Simulation summary

[r2SCAN+U and HSE06] Ca2VO3 (P-3m1): electronic contribution to the dielectric constant = 4.03, lattice contribution to the static dielectric constant = 6.76, refractive index n = 2.01, n_max − n_min = 0.030, reflectivity below the band gap = 0.112, electronic polarizability αe = 8.85 Å³ per formula unit
[r2SCAN+U] brannerite-type zinc metavanadate (C2/m, No. 12): electronic contribution to the dielectric constant = 5.32, lowest optical phonon frequency = 72 cm⁻¹, frequency of the highest optical mode at the Γ point (LO–TO splitting included) = 985 cm⁻¹, maximum refractive index n over all polarization directions = 2.43, maximum principal-axis Born charge Z* for V = 6.51 e
[HSE] triclinic Ti7O13 (P-1, No. 2): electronic contribution to the dielectric constant = 6.43, refractive index n = 2.54, n_max − n_min = 0.508, reflectivity below the band gap = 0.189, electronic polarizability αe = 32.8 Å³ per formula unit
[HSE] triclinic MnCrV4O12 (P1, No. 1): electronic contribution to the dielectric constant = 4.56, refractive index n = 2.14, n_max − n_min = 0.136, reflectivity below the band gap = 0.131, electronic polarizability αe = 31.3 Å³ per formula unit
[HSE] trigonal SrMg2Sb2 (P-3m1, No. 164): electronic contribution to the dielectric constant = 8.56, refractive index n = 2.92, n_max − n_min = 0.007, reflectivity below the band gap = 0.241, electronic polarizability αe = 25.7 Å³ per formula unit
[HSE] monoclinic GaNb(PO4)2(SO4) (Cc, No. 9): electronic contribution to the dielectric constant = 2.90, refractive index n = 1.70, n_max − n_min = 0.044, reflectivity below the band gap = 0.068, electronic polarizability αe = 21.3 Å³ per formula unit
[r²SCAN] orthorhombic hafnium oxide (Pbca, No. 61): electronic contribution to the dielectric constant = 4.56, lattice contribution to the static dielectric constant = 13.5, refractive index n = 2.13, n_max − n_min = 0.070, reflectivity below the band gap = 0.131, electronic polarizability αe = 4.48 Å³ per formula unit [experiment: HfO2 (phase not stated): electronic permittivity 4 (refractive index squared), refractive index 1.95 (infrared)]
[HSE06, on the structure from r2SCAN] monoclinic Na6Cu3Ti2SnO12 (C2/m, No. 12): electronic contribution to the dielectric constant = 3.86
[HSE] tetragonal Sr2CrWO6 (I4/mmm, No. 139): electronic contribution to the dielectric constant = 4.92, refractive index n = 2.22, n_max − n_min = 0.015, reflectivity below the band gap = 0.143, electronic polarizability αe = 16.5 Å³ per formula unit
[r²SCAN] cubic indium germanate: electronic contribution to the dielectric constant = 4.30, lattice contribution to the static dielectric constant = 15.5, refractive index n = 2.07, n_max − n_min = 0.000, reflectivity below the band gap = 0.122, electronic polarizability αe = 14.4 Å³ per formula unit
[r²SCAN] orthorhombic MgB2C2 (Pnnm, No. 58): electronic contribution to the dielectric constant = 7.71, lattice contribution to the static dielectric constant = 4.30, refractive index n = 2.78, n_max − n_min = 0.638, reflectivity below the band gap = 0.221, electronic polarizability αe = 7.59 Å³ per formula unit
[HSE] orthorhombic PbSc2S4 (Pnma, No. 62): electronic contribution to the dielectric constant = 7.89, refractive index n = 2.81, n_max − n_min = 0.016, reflectivity below the band gap = 0.226, electronic polarizability αe = 25.3 Å³ per formula unit
[HSE] Gd2S3-type Sc2O3 (Pnma): electronic contribution to the dielectric constant = 4.67, refractive index n = 2.16, n_max − n_min = 0.071, reflectivity below the band gap = 0.135, electronic polarizability αe = 6.79 Å³ per formula unit [experiment: Sc2O3 (Ia-3): electronic permittivity 4 (from n squared), refractive index 1.91]
[HSE] orthorhombic In3GaO6 (Cmc21, No. 36): electronic contribution to the dielectric constant = 4.12, refractive index n = 2.03, n_max − n_min = 0.041, reflectivity below the band gap = 0.116, electronic polarizability αe = 14.8 Å³ per formula unit
[r2SCAN and HSE06] triclinic Cu4O(SeO3)3 (P-1, No. 2): electronic contribution to the dielectric constant = 3.41, lattice contribution to the static dielectric constant = 2.95, refractive index n = 1.85, n_max − n_min = 0.073, reflectivity below the band gap = 0.088, electronic polarizability αe = 25.9 Å³ per formula unit
[r2SCAN+U and HSE06] Ti5O9 (P1): electronic contribution to the dielectric constant = 6.53, lattice contribution to the static dielectric constant = 31.2, refractive index n = 2.56, n_max − n_min = 0.315, reflectivity below the band gap = 0.191, electronic polarizability αe = 23.2 Å³ per formula unit
[HSE] SrB2S4 (R-3): electronic contribution to the dielectric constant = 4.08, refractive index n = 2.02, n_max − n_min = 0.393, reflectivity below the band gap = 0.114, electronic polarizability αe = 19.1 Å³ per formula unit
[HSE] orthorhombic BaGaON (Pca21, No. 29): electronic contribution to the dielectric constant = 4.41, refractive index n = 2.10, n_max − n_min = 0.062, reflectivity below the band gap = 0.126, electronic polarizability αe = 8.21 Å³ per formula unit
[r²SCAN] rhombohedral CaAl2As2 (R-3m, No. 166): electronic contribution to the dielectric constant = 9.74, lattice contribution to the static dielectric constant = 4.89, refractive index n = 3.12, n_max − n_min = 0.072, reflectivity below the band gap = 0.265, electronic polarizability αe = 20.7 Å³ per formula unit
[r2SCAN and r2SCAN+rVV10] monoclinic PtCr2O8 (C2/m, No. 12): electronic contribution to the dielectric constant = 6.36, lattice contribution to the static dielectric constant = 2.41, refractive index n = 2.52, n_max − n_min = 0.661, reflectivity below the band gap = 0.187, electronic polarizability αe = 21.1 Å³ per formula unit
[r²SCAN] orthorhombic MgGaO(BO3) (Pnma, No. 62): electronic contribution to the dielectric constant = 3.15, lattice contribution to the static dielectric constant = 6.42, refractive index n = 1.78, n_max − n_min = 0.038, reflectivity below the band gap = 0.078, electronic polarizability αe = 6.55 Å³ per formula unit
[PBEsol+U] rhombohedral chromia (R-3c, No. 167) (remark: on the crystal relaxed again in that, with a U of 2.8 eV on Cr): electronic contribution to the dielectric constant = 6.67 [experiment: electronic permittivity 6.5 (from n squared)]
[r2SCAN and HSE06] orthorhombic Lu2Cu2O5 (Pna21, No. 33): electronic contribution to the dielectric constant = 4.06, lattice contribution to the static dielectric constant = 8.06, refractive index n = 2.01, n_max − n_min = 0.105, reflectivity below the band gap = 0.113, electronic polarizability αe = 13.5 Å³ per formula unit
[HSE] orthorhombic strontium arsenide (Pnma, No. 62): electronic contribution to the dielectric constant = 7.44, refractive index n = 2.73, n_max − n_min = 0.043, reflectivity below the band gap = 0.215, electronic polarizability αe = 25.8 Å³ per formula unit
[HSE] orthorhombic Rb2PtSe2 (Immm, No. 71): electronic contribution to the dielectric constant = 5.23, refractive index n = 2.29, n_max − n_min = 0.833, reflectivity below the band gap = 0.153, electronic polarizability αe = 20.0 Å³ per formula unit
[r2SCAN and r2SCAN+rVV10] monoclinic C3H8CaNO7P (P21, No. 4): electronic contribution to the dielectric constant = 2.56, lattice contribution to the static dielectric constant = 2.91, refractive index n = 1.60, n_max − n_min = 0.073, reflectivity below the band gap = 0.053, electronic polarizability αe = 15.4 Å³ per formula unit
[HSE] laurionite-type lead hydroxyiodide: electronic contribution to the dielectric constant = 5.20, refractive index n = 2.28, n_max − n_min = 0.099, reflectivity below the band gap = 0.152, electronic polarizability αe = 12.3 Å³ per formula unit
[HSE] orthorhombic SbP3O9 (C2221, No. 20): electronic contribution to the dielectric constant = 2.91, refractive index n = 1.70, n_max − n_min = 0.024, reflectivity below the band gap = 0.068, electronic polarizability αe = 16.0 Å³ per formula unit
[HSE] tetragonal CH5B9Br5Cs (P4/nmm, No. 129): electronic contribution to the dielectric constant = 2.93, refractive index n = 1.71, n_max − n_min = 0.008, reflectivity below the band gap = 0.069, electronic polarizability αe = 34.1 Å³ per formula unit
[r2SCAN and r2SCAN+rVV10] rhombohedral Bi2GeS4 (R-3m, No. 166) (remark: has imaginary modes): electronic contribution to the dielectric constant = 14.2, refractive index n = 3.77, n_max − n_min = 0.935, reflectivity below the band gap = 0.338, electronic polarizability αe = 33.1 Å³ per formula unit, highest LO frequency of the IR-active modes = 269 cm⁻¹
[HSE] K(NH3)2NH2 (C2221): electronic contribution to the dielectric constant = 2.41, refractive index n = 1.55, n_max − n_min = 0.107, reflectivity below the band gap = 0.047, electronic polarizability αe = 8.14 Å³ per formula unit
[HSE] rhombohedral BiRuF6 (R-3, No. 148): electronic contribution to the dielectric constant = 2.92, refractive index n = 1.71, n_max − n_min = 0.046, reflectivity below the band gap = 0.068, electronic polarizability αe = 11.2 Å³ per formula unit